Simulation summary

compound, functional, remark, electron barrier [eV], hole barrier [eV]
LaRu2 deposited on gallium nitride (000-1), r²SCAN with HSE06 band edges, this method failed its lab check, 1.89, 1.27